| crystal | symmetry | system | measured | theory | remark | result |
|---|---|---|---|---|---|---|
| Ta4AlSi | I422 | - | - | PBEsol | - | minimum optical phonon frequency ω_min at the Γ point (imaginary modes negative) 98.27 1/cm; basal-plane resistivity due to electron-phonon scattering at room temperature 56.65 micro-ohm cm; c-axis resistivity due to electron-phonon scattering at room temperature 25.42 micro-ohm cm; electron-phonon coupling constant λ 0.526; electron MFP at room temperature 3.481 nm |
| Zn5Al | C2/m, #12 | - | - | r2SCAN | - | N(E_F) 0.28 per eV per atom |
| Hf2Co12Si7 | P-6 | - | - | r2SCAN | - | relative change in magnetic moment per unit volumetric strain, (dM/M)/(dV/V) 2.60; bulk modulus 213 GPa |
| C7H6Cl4N2O2 | Cc, #9 | - | - | r2SCAN+rVV10 | - | hole band mass in a direction inclined at 27° to [100] 5.3 mₑ; hole effective mass at 3° from [101] 14 mₑ; m_h* along b 32 mₑ |
| Sc2GeTe | I-42d, #122 | - | - | r2SCANh | - | computed bandgap energy 1.16 eV |
| TcFe6Ge | Cmmm | - | - | r2SCAN | - | crystal density 8.45 g/cm³; energy above the convex hull of competing phases 119 meV per atom; E_coh per atom 4.71 eV atom⁻¹; DOS at the Fermi level 0.72 per eV per atom |
| CsAuCl3 | Pm-3m | - | - | r2SCAN+rVV10 | - | number of electrons in occupied 5p states per Cs atom 6.0; centroid of the occupied Cs 5p PDOS (E_F = 0) -7.33 eV; number of electrons in occupied 5d states per Au atom 9.4; centroid of the occupied Au 5d PDOS (E_F = 0) -3.63 eV; number of electrons in occupied 3p states per Cl atom 5.5; centroid of the occupied Cl 3p PDOS (E_F = 0) -3.07 eV |
| Ti3PdZn2 | P4mm | - | - | r2SCAN | - | cell volume per atom 15.4 A^3/atom |
| Ca8IrSn2 | C2/m, #12 | - | - | r2SCAN | - | reflectivity (450 nm) 50 %; reflectivity (550 nm) 48 %; reflectivity (633 nm) 47 %; reflectivity (650 nm) 47 % |
| CuCdAlTe3 | Cm, #8 | - | - | r2SCAN+D3(BJ)-ATM | - | cell volume per atom 29.4 A^3/atom |
| NiPd6Sn | P4/mmm, #123 | - | - | PBEsol | - | crystal density 11.55 g/cm³; energy above the convex hull of competing phases 59 meV per atom; DOS at the Fermi level 1.16 per eV per atom |
| Zn2Sn2As3P | C2, #5 | - | - | r2SCAN with spin–orbit coupling | The undoped crystal's own electrons and holes change the coefficient by 10 μV/K or more up to 10¹⁸ per cm³ at 600 K and up to 10¹⁹ at 900 K, and the second set's often at heavier doping and lower temperature too. Those values hang on the gap, and on giving electrons and holes the same relaxation time. r2SCAN usually makes a gap too narrow. HSE06 gives these bands a gap of 0.95 eV | S (undoped, highest-σ direction, 300 K) -574 μV K⁻¹; S (undoped, highest-σ direction, 600 K) -290 μV K⁻¹; S (undoped, highest-σ direction, 900 K) -190 μV K⁻¹; intrinsic thermopower along the second most conductive direction at room temperature -685 μV K⁻¹; intrinsic thermopower along the second most conductive direction at 600 K -326 μV K⁻¹; intrinsic thermopower along the second most conductive direction at 900 K -214 μV K⁻¹ |
| KTl2TcI8 | P2/m, #10 | - | - | r2SCAN+rVV10 | - | nearest-neighbour bond length d(Tc–I) 2.72 Å; nearest-neighbour bond length d(Tl–I) 3.20 Å; nearest-neighbour bond length d(K–I) 3.50 Å |
| Sr3Hf2O7 | Ccce, #68 | - | - | r2SCAN shifted to the HSE06 gap | - | n_a(589 nm) 1.95; n_b(589 nm) 1.98; refractive index n_c at 589 nm 1.95 |
| β-gallium monosulfide | P6_3/mmc, #194 | Mn_Ga defect, 1 in 16 | - | r2SCAN | - | M_tot per cell 4 μ_B; largest local spin magnetic moment μ_spin 3.937 μ_B |
| GdYbS3 | Cmcm | - | - | r2SCAN | - | computed bandgap energy 0.08 eV |
| a-Sr–Si–Al–O (20.8 at.% Sr, 12.5 at.% Si, 8.3 at.% Al and 58.3 at.% O) | - | - | - | a learned potential | - | density (d) 3.638 g/cm³; atomic number density 65.709 atoms/nm³; mean cation co-ordination number 5.444 |
| ErRu2Ge2 | I4/mmm, #139 | - | - | r2SCAN | - | highest phonon frequency ω_max 300 1/cm; average phonon wavenumber 174 1/cm; Debye characteristic temperature from the first moment of the phonon spectrum 334 K; largest gap in the phonon spectrum 0 1/cm; zero-point energy (ZPE) 32.4 meV per atom; constant-volume specific heat capacity at 298 K 0.226 J/g·K |
| Cu2CdSnSe3S | Cm, #8 | (001) face, terminated by half a plane of Cu, with 2 Se beneath and, on the other side, terminated by half a plane of Cu, with SeS beneath | - | r2SCAN | - | average surface energy 0.28 J/m2; mean surface stress (f_xx + f_yy)/2 (tension positive) 0.0 N/m |
| Ti3TaC | Pm-3m, #221 | - | - | PBEsol | without LO-TO splitting | highest Γ-point phonon frequency 621 1/cm |
| a-SiC0.37 (mass density 2.199 g cm⁻³) | - | - | - | r2SCAN with HSE06's shift | a learned potential made the glass; this method failed a lab check: refractive index | optical constant n at 633 nm 3.599 |
| film of Co2FeAl(100) on LiF(100) | - | - | - | r2SCAN+rVV10 | this method failed a lab check: work of separation | W_sep 0.962 J/m2 |
| Y3S2 | R-3m, #166 | - | - | r2SCAN | - | K_0 77 GPa |
| Ba2P2TeO9 | P-1, #2 | - | - | r2SCAN | - | band center of the strongest IR absorption 816 1/cm; I_IR of the strongest band 1331 km/mol; combined IR intensity of all vibrational modes 10508 km/mol; highest polar LO phonon frequency 1173 1/cm |
| BeSnP2 | I-42d, #122 | - | - | r2SCAN | - | number of electrons in occupied 5s states per Sn atom 1.3; normalized first moment of the occupied Sn 5s projected density of states about the VBM -8.00 eV; number of electrons in occupied 5p states per Sn atom 2.2; number of electrons in occupied 3p states per P atom 3.6; normalized first moment of the occupied P 3p projected density of states about the VBM -3.02 eV |
| scheelite-type yttrium orthoarsenate | I4_1/a, #88 | - | YAsO4 (chernovite, I41/amd): density 4.87 g/cm³ | r2SCAN | - | crystal density 5.41 g/cm³; energy above the convex hull of competing phases 7 meV per atom; E_coh per atom 5.67 eV atom⁻¹ |
| Nb4Mn6AuGa | P-3m1 | double counting: fixed, bands: r2scan, kelvin: 600 | - | r2SCAN+DMFT at 600 K with a fixed double counting, paramagnetic | - | computed paramagnetic-phase band gap from dynamical mean-field theory 0.0 eV; largest long-lived local moment along one axis in paramagnetic DMFT 1.09 μ_B; largest equal-time local moment ⟨m_z²⟩^(1/2) from dynamical mean-field theory (DMFT) 2.34 μ_B |
| ZnAs | Imm2 | - | - | r2SCAN | - | N(E_F) 0.25 per eV per atom |
| SrAl2Se4 | Cccm, #66 | p-type transport | - | HSE06 with spin–orbit coupling | - | S at carrier concentration 1e+18 cm⁻³ and T = 600 K 693 μV K⁻¹; S at carrier concentration 1e+19 cm⁻³ and T = 600 K 494 μV K⁻¹; S at carrier concentration 1e+20 cm⁻³ and T = 600 K 298 μV K⁻¹; S at carrier concentration 1e+21 cm⁻³ and T = 600 K 113 μV K⁻¹ |
| Sc3Mg2Hf2 | Cmmm, #65 | - | - | r2SCAN | - | reflectivity (450 nm) 55 %; reflectivity (550 nm) 55 %; reflectivity (633 nm) 57 %; reflectivity (650 nm) 57 % |
| Sr3Ga4Sn2 | C2/m | - | - | r2SCAN | - | modulus of rigidity 35.0 GPa; Young's modulus 83.4 GPa; Poisson ratio (ν) 0.19; crystal density 5.19 g/cm³; bulk modulus 43.1 GPa; elastic anisotropy (universal index) 0.42 |
| BaAg2SiSe2S2 | C2, #5 | - | - | r2SCAN+rVV10 and r2SCAN | - | elastic modulus c44 22.8 GPa; elastic modulus c55 13.2 GPa; elastic modulus c66 22.4 GPa; elastic modulus c15 1.4 GPa; elastic modulus c25 -5.4 GPa; elastic modulus c35 -1.7 GPa |